First-principles data

Q: What does DFT-r2SCAN give for BaPd2Ge2 (Cmcm)?
A: The Ge 4p PDOS per atom integrated over occupied states is 3.0 and the Ge 4p-band center vs. EF (occupied states) is -2.83 eV.

Q: What does DFT-r2SCAN give for Hf2(AsO4)2(SO4) (Cc)?
A: The S 3p PDOS per atom integrated over occupied states is 1.2, the centroid of the occupied S 3p PDOS (E_VBM = 0) is -6.56 eV, the O 2p PDOS per atom integrated over occupied states is 4.9 and the centroid of the occupied O 2p PDOS (E_VBM = 0) is -2.38 eV.

Q: What does r2SCAN+U give for monoclinic strontium zirconium molybdenum oxide Sr2ZrMoO6 (P2_1/c, monoclinic)?
A: The Zr 4d PDOS per atom integrated over occupied states is 1.9, the centroid of the occupied Zr 4d PDOS (E_VBM = 0) is -4.41 eV, the Mo 4d PDOS per atom integrated over occupied states is 3.7, the centroid of the occupied Mo 4d PDOS (E_VBM = 0) is -3.85 eV, the O 2p PDOS per atom integrated over occupied states is 5.1 and the centroid of the occupied O 2p PDOS (E_VBM = 0) is -3.48 eV.

Task: estimate the r2SCAN+rVV10 result for hexagonal Tb6FeBi2 intermetallic (P-62m, hexagonal).
Answer: Bi 6p PDOS per atom integrated over occupied states 3.7 and Bi 6p-band center vs. EF (occupied states) -2.97 eV

Q: What does DFT-r2SCAN give for orthorhombic BaCuSi2As3 (Pnma, orthorhombic)?
A: The Ba 5p PDOS per atom integrated over occupied states is 6.0, the centroid of the occupied Ba 5p PDOS (E_VBM = 0) is -13.65 eV, the Cu 3d PDOS per atom integrated over occupied states is 9.8, the centroid of the occupied Cu 3d PDOS (E_VBM = 0) is -2.52 eV, the Si 3p PDOS per atom integrated over occupied states is 2.6 and the As 4s PDOS per atom integrated over occupied states is 1.7.

Q: What does r2SCAN+U give for monoclinic cesium copper zinc fluoride Cs3CuZn2F9 (C2/m, monoclinic)?
A: The Cs 5p PDOS per atom integrated over occupied states is 5.9, the centroid of the occupied Cs 5p PDOS (E_VBM = 0) is -4.98 eV, the Cu 3d PDOS per atom integrated over occupied states is 9.1, the centroid of the occupied Cu 3d PDOS (E_VBM = 0) is -2.88 eV, the Zn 3d PDOS per atom integrated over occupied states is 10 and the centroid of the occupied Zn 3d PDOS (E_VBM = 0) is -3.90 eV.

Task: estimate the DFT-r2SCAN result for tetragonal copper zinc germanide Cu12ZnGe3 (P4/mmm, tetragonal).
Answer: Ge 4p PDOS per atom integrated over occupied states 3.4 and Ge 4p-band center vs. EF (occupied states) -4.29 eV

Q: What does DFT-r2SCAN give for tetragonal CaPdBN (P4/nmm, tetragonal)?
A: The Pd 4d PDOS per atom integrated over occupied states is 9.2, the Pd 4d-band center vs. EF (occupied states) is -3.91 eV, the B 2p PDOS per atom integrated over occupied states is 2.0, the B 2p-band center vs. EF (occupied states) is -5.33 eV, the N 2p PDOS per atom integrated over occupied states is 4.4 and the N 2p-band center vs. EF (occupied states) is -4.25 eV.

Q: What does r2SCAN+rVV10 give for ReTe2Cl4 (I-4)?
A: The Cl 3p PDOS per atom integrated over occupied states is 5.4 and the centroid of the occupied Cl 3p PDOS (E_VBM = 0) is -2.58 eV.

Task: estimate the DFT-r2SCAN result for trigonal Sr6N3Br2F (P-3m1, trigonal).
Answer: N 2p PDOS per atom integrated over occupied states 4.9, centroid of the occupied N 2p PDOS (E_VBM = 0) -0.32 eV, Br 4p PDOS per atom integrated over occupied states 5.7, centroid of the occupied Br 4p PDOS (E_VBM = 0) -4.14 eV, F 2p PDOS per atom integrated over occupied states 5.8 and centroid of the occupied F 2p PDOS (E_VBM = 0) -5.93 eV

Q: What does DFT-r2SCAN give for hexagonal Zr2CAs (P6_3/mmc, hexagonal)?
A: The Zr 4d PDOS per atom integrated over occupied states is 2.9, the C 2p PDOS per atom integrated over occupied states is 3.3, the C 2p-band center vs. EF (occupied states) is -3.00 eV, the As 4s PDOS per atom integrated over occupied states is 1.5, the As 4s-band center vs. EF (occupied states) is -10.95 eV and the As 4p PDOS per atom integrated over occupied states is 3.8.

Task: estimate the r2SCAN+rVV10 result for triclinic C6H15Cu6NS5 (P-1, triclinic).
Answer: N 2p PDOS per atom integrated over occupied states 3.8, centroid of the occupied N 2p PDOS (E_VBM = 0) -4.95 eV, H 1s PDOS per atom integrated over occupied states 0.6, centroid of the occupied H 1s PDOS (E_VBM = 0) -6.20 eV, Cu 3d PDOS per atom integrated over occupied states 9.7 and centroid of the occupied Cu 3d PDOS (E_VBM = 0) -2.01 eV

Task: estimate the r2SCAN+rVV10 result for orthorhombic potassium barium protactinium sulfide KBa2PaS5 (Immm, orthorhombic).
Answer: K 3p PDOS per atom integrated over occupied states 6.0, centroid of the occupied K 3p PDOS (E_VBM = 0) -13.71 eV, Ba 5p PDOS per atom integrated over occupied states 6.0, centroid of the occupied Ba 5p PDOS (E_VBM = 0) -12.27 eV, Pa 6d PDOS per atom integrated over occupied states 2.9 and Pa 5f PDOS per atom integrated over occupied states 1.7

Task: estimate the DFT-r2SCAN result for orthorhombic Ag3Au4Ga intermetallic (Immm, orthorhombic).
Answer: Ag 4d PDOS per atom integrated over occupied states 9.9, Ag 4d-band center vs. EF (occupied states) -4.74 eV, Au 5d PDOS per atom integrated over occupied states 9.7, Au 5d-band center vs. EF (occupied states) -4.54 eV, Ga 4s PDOS per atom integrated over occupied states 1.4 and Ga 4s-band center vs. EF (occupied states) -6.84 eV

Q: What does r2SCAN+U give for cubic strontium nickel oxide SrNiO3 (Pm-3m, cubic)?
A: The Ni 3d PDOS per atom integrated over occupied states is 8.0, the Ni 3d-band center vs. EF (occupied states) is -3.70 eV, the O 2p PDOS per atom integrated over occupied states is 5.0 and the O 2p-band center vs. EF (occupied states) is -2.29 eV.

Task: estimate the r2SCAN+rVV10 result for orthorhombic Na3Ba2EuBiSb2 (Amm2, orthorhombic).
Answer: Ba 5p PDOS per atom integrated over occupied states 6.0, centroid of the occupied Ba 5p PDOS (E_VBM = 0) -14.34 eV, Eu 5d PDOS per atom integrated over occupied states 1.4, Eu 4f PDOS per atom integrated over occupied states 7.0, centroid of the occupied Eu 4f PDOS (E_VBM = 0) -0.13 eV and Bi 6s PDOS per atom integrated over occupied states 1.8

Task: estimate the r2SCAN+rVV10 result for monoclinic Cs2ReI4Cl2 (C2/m, monoclinic).
Answer: Cs 5p PDOS per atom integrated over occupied states 6.0, centroid of the occupied Cs 5p PDOS (E_VBM = 0) -7.37 eV, Re 5d PDOS per atom integrated over occupied states 5.3, centroid of the occupied Re 5d PDOS (E_VBM = 0) -2.73 eV, I 5p PDOS per atom integrated over occupied states 5.4 and centroid of the occupied I 5p PDOS (E_VBM = 0) -1.64 eV

Task: estimate the r2SCAN+rVV10 result for RbSbOSe (Cc).
Answer: Rb 4p PDOS per atom integrated over occupied states 6.0, centroid of the occupied Rb 4p PDOS (E_VBM = 0) -10.36 eV, Sb 5s PDOS per atom integrated over occupied states 1.6, centroid of the occupied Sb 5s PDOS (E_VBM = 0) -7.43 eV, Sb 5p PDOS per atom integrated over occupied states 1.9 and centroid of the occupied Sb 5p PDOS (E_VBM = 0) -3.45 eV

Task: estimate the DFT-r2SCAN result for shandite Ni3Pb2S2.
Answer: Ni 3d PDOS per atom integrated over occupied states 8.9, Ni 3d-band center vs. EF (occupied states) -1.78 eV, Pb 6s PDOS per atom integrated over occupied states 1.8, Pb 6s-band center vs. EF (occupied states) -8.58 eV, Pb 6p PDOS per atom integrated over occupied states 2.2 and Pb 6p-band center vs. EF (occupied states) -3.47 eV

Q: What does DFT-r2SCAN give for cubic calcium iron germanide Ca3Fe4Ge4 (I-43m, cubic)?
A: The Fe 3d PDOS per atom integrated over occupied states is 6.8, the Fe 3d-band center vs. EF (occupied states) is -2.85 eV, the Ge 4s PDOS per atom integrated over occupied states is 1.6, the Ge 4s-band center vs. EF (occupied states) is -8.94 eV, the Ge 4p PDOS per atom integrated over occupied states is 3.7 and the Ge 4p-band center vs. EF (occupied states) is -2.76 eV.

Task: estimate the DFT-r2SCAN result for hexagonal Ac3UO6Cl3 (P6_3/m, hexagonal).
Answer: U 5f PDOS per atom integrated over occupied states 2.4, centroid of the occupied U 5f PDOS (E_VBM = 0) -2.06 eV, O 2p PDOS per atom integrated over occupied states 4.6, centroid of the occupied O 2p PDOS (E_VBM = 0) -2.22 eV, Cl 3p PDOS per atom integrated over occupied states 5.3 and centroid of the occupied Cl 3p PDOS (E_VBM = 0) -2.25 eV

Task: estimate the r2SCAN+U+rVV10 result for triclinic Ni(NO3)2·6H2O (P-1, triclinic).
Answer: O 2p PDOS per atom integrated over occupied states 4.8 and centroid of the occupied O 2p PDOS (E_VBM = 0) -3.77 eV

Task: estimate the r2SCAN+rVV10 result for tetragonal lead magnesium tin bromide PbMgSnBr6 (P4_2nm, tetragonal).
Answer: Br 4p PDOS per atom integrated over occupied states 5.5 and centroid of the occupied Br 4p PDOS (E_VBM = 0) -2.21 eV

Task: estimate the r2SCAN+rVV10 result for triclinic C12H14N4O8P2 (P-1, triclinic).
Answer: O 2p PDOS per atom integrated over occupied states 5.0, centroid of the occupied O 2p PDOS (E_VBM = 0) -2.64 eV, N 2p PDOS per atom integrated over occupied states 3.5 and centroid of the occupied N 2p PDOS (E_VBM = 0) -3.47 eV